DFT results

crystal	symmetry	system	method	remark	result
SrYAgS3	Pnma	S vacancy, site 4c at 0.12 0.25 0.87, in the growth that favours it most	r2SCAN with HSE06 band edges	further charges may be stable	formation energy with Fermi level at valence band top (charge +2) 0.58 eV; formation energy with Fermi level at valence band top (charge +1) 1.29 eV; formation energy with Fermi level at valence band top (charge 0) 1.91 eV
Mg2PN3	Cmc21	Al on Mg's site, in the growth that favours it most	r2SCAN with HSE06 band edges	further charges may be stable	formation energy with Fermi level at valence band top (charge +1) -1.67 eV
orthorhombic HfP2S6	#43	selenium dopant on a sulfur site, Wyckoff site 16b, x = 0.01, y = 0.23, z = 0.17, growth conditions minimizing the defect formation energy	r2SCAN+rVV10 with HSE06 band edges	further charges may be stable	formation energy with Fermi level at valence band top (charge 0) -0.01 eV
orthorhombic BiSbSe3	Pnma	Bi on Sb's site, in the growth that favours it most	r2SCAN+rVV10 with HSE06 band edges	-	formation energy with Fermi level at valence band top (charge +2) 0.07 eV; formation energy with Fermi level at valence band top (charge 0) 0.01 eV
Sr2InTaO6	P21/c	Ni on Ta's site, in the growth that favours it most	r2SCAN with HSE06 band edges	-	formation energy with Fermi level at valence band top (charge +2) 0.52 eV; formation energy with Fermi level at valence band top (charge +1) 1.33 eV; formation energy with Fermi level at valence band top (charge 0) 2.16 eV; formation energy with Fermi level at valence band top (charge -1) 3.40 eV; formation energy with Fermi level at valence band top (charge -2) 6.19 eV; formation energy with Fermi level at valence band top (charge -3) 9.23 eV
cubic Tl3VSe4	#217	iron dopant on a vanadium site, in the growth limit that most favours this defect	r2SCAN+rVV10 with HSE06 band edges	further charges may be stable	formation energy with Fermi level at valence band top (charge +3) -0.11 eV; formation energy with Fermi level at valence band top (charge +2) 0.14 eV; formation energy with Fermi level at valence band top (charge +1) 0.28 eV; formation energy with Fermi level at valence band top (charge 0) 1.14 eV; formation energy with Fermi level at valence band top (charge -1) 2.09 eV; formation energy with Fermi level at valence band top (charge -2) 3.13 eV
rhombohedral SmOF	-	sulfur dopant on a fluorine site, in the growth limit that most favours this defect	r2SCAN with HSE06 band edges	further charges may be stable	formation energy with Fermi level at valence band top (charge +3) -1.97 eV; formation energy with Fermi level at valence band top (charge +2) -0.16 eV; formation energy with Fermi level at valence band top (charge +1) 1.01 eV; formation energy with Fermi level at valence band top (charge 0) 3.68 eV; formation energy with Fermi level at valence band top (charge -1) 5.67 eV
triclinic Hf7ZrO16	#2	fluorine dopant on an oxygen site, 2i site, fractional coordinates 0.24, 0.95, 0.36, growth regime where this defect forms most readily	r2SCAN with HSE06 band edges	further charges may be stable	formation energy with Fermi level at valence band top (charge +1) -4.20 eV
layered hexagonal MgMoN2	-	magnesium monovacancy, in the growth limit that most favours this defect	r2SCAN with HSE06 band edges	-	formation energy with Fermi level at valence band top (charge 0) 1.04 eV; formation energy with Fermi level at valence band top (charge -1) 1.06 eV; formation energy with Fermi level at valence band top (charge -2) 1.17 eV
Ag2SeO3	P21/c	interstitial H, in equilibrium with the phases into which the crystal would decompose	r2SCAN with HSE06 band edges	further charges may be stable	formation energy with Fermi level at valence band top (charge +1) -0.56 eV; formation energy with Fermi level at valence band top (charge -1) 4.14 eV
antifluorite Mg2Sn	-	indium dopant on a tin site, in the growth limit that most favours this defect	r2SCAN with HSE06 band edges	further charges may be stable	formation energy with Fermi level at valence band top (charge -1) 0.37 eV
breyite (CaSiO3)	-	lithium dopant on a calcium site, 2i site, fractional coordinates 0.41, 0.77, 0.35, growth regime where this defect forms most readily	r2SCAN with HSE06 band edges	-	formation energy with Fermi level at valence band top (charge +1) 1.79 eV; formation energy with Fermi level at valence band top (charge 0) 1.90 eV; formation energy with Fermi level at valence band top (charge -1) 3.51 eV
Ge2SeS	P21/m	F on S's site, in the growth that favours it most	r2SCAN+rVV10 with HSE06 band edges	further charges may be stable	formation energy with Fermi level at valence band top (charge +1) 0.57 eV; formation energy with Fermi level at valence band top (charge 0) 1.50 eV; formation energy with Fermi level at valence band top (charge -1) 2.33 eV
tetragonal CsNa8B21O36	#82	beryllium dopant on a boron site, 2c site at fractional coordinates (0, 0.5, 0.25), growth optimized for forming this defect	r2SCAN with HSE06 band edges	further charges may be stable	formation energy with Fermi level at valence band top (charge 0) 1.03 eV; formation energy with Fermi level at valence band top (charge -1) 3.15 eV
tetragonal LuTaO4	#88	oxygen monovacancy, in the growth limit that most favours this defect	r2SCAN with HSE06 band edges	further charges may be stable	formation energy with Fermi level at valence band top (charge +2) -5.82 eV; formation energy with Fermi level at valence band top (charge +1) -2.27 eV; formation energy with Fermi level at valence band top (charge 0) 1.86 eV
hexagonal tungsten bronze-type AlF3	-	chlorine dopant on a fluorine site, Wyckoff position 16h (0.18, 0.11, 0.53), at the chemical potential limit most favourable to the defect	r2SCAN with HSE06 band edges	-	formation energy with Fermi level at valence band top (charge +2) -2.75 eV; formation energy with Fermi level at valence band top (charge +1) -1.50 eV; formation energy with Fermi level at valence band top (charge 0) 0.86 eV
luzonite-type In3GaAs4	P-43m	In vacancy, in the growth that favours it most	r2SCAN+rVV10 with HSE06 band edges	further charges may be stable	formation energy with Fermi level at valence band top (charge +3) 2.26 eV; formation energy with Fermi level at valence band top (charge +2) 2.41 eV; formation energy with Fermi level at valence band top (charge +1) 2.08 eV; formation energy with Fermi level at valence band top (charge -1) 3.57 eV; formation energy with Fermi level at valence band top (charge -2) 3.94 eV; formation energy with Fermi level at valence band top (charge -3) 4.34 eV
tetragonal NaPrO2	#141	interstitial hydrogen atom, in the growth limit that most favours this defect	r2SCAN with HSE06 band edges	-	formation energy with Fermi level at valence band top (charge +1) -1.58 eV; formation energy with Fermi level at valence band top (charge -1) 5.23 eV
cubic PbSe2	#205	chlorine dopant on a selenium site, in the growth limit that most favours this defect	r2SCAN+rVV10 with HSE06 band edges	-	formation energy with Fermi level at valence band top (charge -1) 0.07 eV
Bi25GaO39	P1	N on O's site, site 1a at 0.32 0.53 0.42, in the growth that favours it most	r2SCAN with HSE06 band edges	-	formation energy with Fermi level at valence band top (charge +1) 2.93 eV; formation energy with Fermi level at valence band top (charge 0) 3.43 eV; formation energy with Fermi level at valence band top (charge -1) 4.40 eV
tetragonal Ag2BeSnSe4	#121	interstitial hydrogen atom, in the growth limit that most favours this defect	r2SCAN+rVV10 with HSE06 band edges	further charges may be stable	formation energy with Fermi level at valence band top (charge +1) 0.92 eV; formation energy with Fermi level at valence band top (charge -1) 2.45 eV
monoclinic Cd3Te2Se	#9	selenium self-interstitial, in the growth limit that most favours this defect	r2SCAN+rVV10 with HSE06 band edges	-	formation energy with Fermi level at valence band top (charge +2) 1.50 eV; formation energy with Fermi level at valence band top (charge +1) 1.53 eV; formation energy with Fermi level at valence band top (charge 0) 1.82 eV; formation energy with Fermi level at valence band top (charge -1) 4.00 eV; formation energy with Fermi level at valence band top (charge -2) 5.55 eV
monoclinic LuNbO4	#13	nitrogen dopant on an oxygen site, 4g position, fractional coordinates 0.26, 0.44, 0.98, growth environment where the defect forms most readily	r2SCAN with HSE06 band edges	further charges may be stable	formation energy with Fermi level at valence band top (charge +3) -2.71 eV; formation energy with Fermi level at valence band top (charge +2) -1.17 eV; formation energy with Fermi level at valence band top (charge +1) 0.79 eV; formation energy with Fermi level at valence band top (charge 0) 2.64 eV; formation energy with Fermi level at valence band top (charge -1) 4.43 eV
orthorhombic BiB3O6	#29	chlorine dopant on an oxygen site, 4a site at x = 0.21, y = 0.31, z = 0.54, growth conditions giving the lowest defect formation energy	r2SCAN with HSE06 band edges	further charges may be stable	formation energy with Fermi level at valence band top (charge +1) -0.15 eV; formation energy with Fermi level at valence band top (charge 0) 4.33 eV
wurtz-kesterite Cu2ZnSiS4	-	sulfur monovacancy, 2a site at x = 0.62, y = 0.14, z = 0.99, growth conditions giving the lowest defect formation energy	r2SCAN with HSE06 band edges	-	formation energy with Fermi level at valence band top (charge +2) 1.06 eV; formation energy with Fermi level at valence band top (charge +1) 1.99 eV; formation energy with Fermi level at valence band top (charge 0) 2.03 eV; formation energy with Fermi level at valence band top (charge -1) 4.04 eV; formation energy with Fermi level at valence band top (charge -2) 6.41 eV
rhombohedral Cu4SnP10	#160	selenium dopant on a phosphorus site, Wyckoff site 9b, x = 0.16, y = 0.84, z = 0.83, growth conditions minimizing the defect formation energy	r2SCAN with HSE06 band edges	-	formation energy with Fermi level at valence band top (charge +1) 0.24 eV; formation energy with Fermi level at valence band top (charge 0) 1.27 eV
tetragonal Ag2MgSiTe4	#121	interstitial hydrogen atom, in the growth limit that most favours this defect	r2SCAN+rVV10 with HSE06 band edges	-	formation energy with Fermi level at valence band top (charge +1) 1.17 eV; formation energy with Fermi level at valence band top (charge -1) 2.19 eV
BaYCuSe3	Cmcm	Y on Cu's site, in the growth that favours it most	r2SCAN+rVV10 with HSE06 band edges	further charges may be stable	formation energy with Fermi level at valence band top (charge +2) 0.84 eV; formation energy with Fermi level at valence band top (charge +1) 2.47 eV; formation energy with Fermi level at valence band top (charge 0) 4.21 eV
tetragonal SrCa2BiN	#123	bismuth-on-nitrogen antisite defect, in the growth limit that most favours this defect	r2SCAN+rVV10 with HSE06 band edges	-	formation energy with Fermi level at valence band top (charge +1) 4.42 eV; formation energy with Fermi level at valence band top (charge 0) 4.59 eV
In2AsP	P-4m2	P vacancy, in the growth that favours it most	r2SCAN+rVV10 with HSE06 band edges	further charges may be stable	formation energy with Fermi level at valence band top (charge +3) 1.37 eV; formation energy with Fermi level at valence band top (charge +2) 1.54 eV; formation energy with Fermi level at valence band top (charge +1) 1.30 eV; formation energy with Fermi level at valence band top (charge 0) 2.10 eV; formation energy with Fermi level at valence band top (charge -1) 2.71 eV; formation energy with Fermi level at valence band top (charge -2) 4.12 eV
δ′-SrSiO3	#14	manganese dopant on a strontium site, crystallographic site 4e at (0.26, 0.59, 0.34), synthesis conditions most favoring the defect	r2SCAN with HSE06 band edges	further charges may be stable	formation energy with Fermi level at valence band top (charge -1) 7.02 eV; formation energy with Fermi level at valence band top (charge -2) 12.08 eV; formation energy with Fermi level at valence band top (charge -3) 18.82 eV
rhombohedral HgGa4As4Se	#160	selenium monovacancy, in the growth limit that most favours this defect	r2SCAN+rVV10 with HSE06 band edges	-	formation energy with Fermi level at valence band top (charge +2) 0.92 eV; formation energy with Fermi level at valence band top (charge +1) 1.43 eV; formation energy with Fermi level at valence band top (charge 0) 0.81 eV; formation energy with Fermi level at valence band top (charge -1) 1.55 eV; formation energy with Fermi level at valence band top (charge -2) 2.42 eV